Simulation summary

According to r²SCAN, quasi-harmonic to first order, Fe1 Si2 V1 (P2_1) has a r²SCAN orientation-averaged coefficient of linear thermal expansion at 300 K of 9.7 ×10⁻⁶ K⁻¹, an average linear thermal expansion coefficient from 300 to 1000 K calculated with r2SCAN of 10.76 ×10⁻⁶ K⁻¹, a Grüneisen γ (300 K, r²SCAN) of 1.57 and a thermal pressure coefficient αK_T at 300 K calculated with r²SCAN of 4.64 MPa/K.
According to r²SCAN, quasi-harmonic to first order, β-MoSi2 (P6222) has a r²SCAN orientation-averaged coefficient of linear thermal expansion at 300 K of 7.2 ×10⁻⁶ K⁻¹, an average linear thermal expansion coefficient from 300 to 1000 K calculated with r2SCAN of 8.1 ×10⁻⁶ K⁻¹, a Grüneisen γ (300 K, r²SCAN) of 1.79 and a thermal pressure coefficient αK_T at 300 K calculated with r²SCAN of 4.68 MPa/K. In the lab, MoSi2 (I4/mmm) shows a linear thermal expansion coefficient of 8.3 10⁻⁶/K.
At the r²SCAN, quasi-harmonic to first order level, O6 Sc2 W1 (P4_2/mnm) shows a r²SCAN orientation-averaged coefficient of linear thermal expansion at 300 K of 4.8 ×10⁻⁶ K⁻¹, an average linear thermal expansion coefficient from 300 to 1000 K calculated with r2SCAN of 6.1 ×10⁻⁶ K⁻¹, a Grüneisen γ (300 K, r²SCAN) of 1.06 and a thermal pressure coefficient αK_T at 300 K calculated with r²SCAN of 2.80 MPa/K.
At the r²SCAN, quasi-harmonic to first order level, Sr2GeN2 (Cmce) shows a r²SCAN orientation-averaged coefficient of linear thermal expansion at 300 K of 13.1 ×10⁻⁶ K⁻¹, an average linear thermal expansion coefficient from 300 to 1000 K calculated with r2SCAN of 13.97 ×10⁻⁶ K⁻¹, a Grüneisen γ (300 K, r²SCAN) of 1.34 and a thermal pressure coefficient αK_T at 300 K calculated with r²SCAN of 2.55 MPa/K.
At the r²SCAN, quasi-harmonic to first order level, Cu13 Pd3 (P4/mmm) shows a r²SCAN orientation-averaged coefficient of linear thermal expansion at 300 K of 14.27 ×10⁻⁶ K⁻¹, an average linear thermal expansion coefficient from 300 to 1000 K calculated with r2SCAN of 14.9 ×10⁻⁶ K⁻¹, a Grüneisen γ (300 K, r²SCAN) of 2.16 and a thermal pressure coefficient αK_T at 300 K calculated with r²SCAN of 6.99 MPa/K.